Sc3FeRh4 (P4/mmm, #123); r2SCAN; states at the Fermi level: 0.32 per eV per atom
FeNpI6 (P-31m); r²SCAN+U+rVV10; net magnetic moment: 0.4 μB/atom
Zn3(PO4)2 (P21/c, #14); r2SCAN; distance to the next valence band: 0.34 eV
MgPtAl (Pnma); MN12-L; density of states within about 0.4 eV of the Fermi level: 0.340 states/eV per atom
MgPd5Si (P4/mmm, #123); r2SCAN; field gradient Vzz (Mg): -0.14 ×10²¹ V/m²; field gradient's asymmetry (Mg): 0.00; quadrupole coupling size (Mg): 0.679 MHz; highest NQR line (Mg): 0.204 MHz; field gradient Vzz (Si): -0.17 ×10²¹ V/m²; field gradient's asymmetry (Si): 0.00
Rh3Cu2Sb (P-3m1), (11-20) surface; r²SCAN+rVV10; work function: 4.9 eV
HfRhPtCu (Pmmm, #47); r2SCAN; elastic constant (C44): 124 GPa; elastic constant (C55): 119 GPa; elastic constant (C66): 100 GPa
cubic TiP2O7(100) slab (Pa-3, #205), O termination above P, from the bulk band edges; HSE06; surface electron affinity: 6.4 eV
NaKCd2As2 (P4mm); r2SCAN; density: 4.676 g/cm³; mean distance to the nearest neighbour: 2.955 Å; lattice constant a: 4.488 Å; lattice constant c: 7.701 Å; mean distance from the Na site to its 9 nearest neighbours: 3.368 Å
La6PtTe2 (P-62m, #189); r²SCAN+rVV10; field gradient Vzz (Te): -6.37 ×10²¹ V/m²; field gradient's asymmetry (Te): 0.02
GaSi3C3N (Pm, #6); r2SCAN; distance to the next valence band: 0.05 eV
CsGeTaS5 (P-1, #2); r²SCAN and r²SCAN+rVV10 (remark: has imaginary modes); electronic permittivity: 6.40; refractive index: 2.53; birefringence: 0.965; reflectance below the gap: 0.188; electronic polarisability: 31.8 Å³ per formula unit; highest polar longitudinal frequency: 436 cm-1